First-principles data

compound & space group & system & theory & Seebeck coefficient α for a doping density of 1e+18/cm³ at 300 K [μV K⁻¹] & Seebeck coefficient α for a doping density of 1e+19/cm³ at 300 K [μV K⁻¹] & Seebeck coefficient α for a doping density of 1e+20/cm³ at 300 K [μV K⁻¹] & Seebeck coefficient α for a doping density of 1e+21/cm³ at 300 K [μV K⁻¹] \\
\hline
SmTiO₃Cl & C2/m, monoclinic & p-type transport & hybrid DFT (HSE06) & 754 & 556 & 359 & 170 \\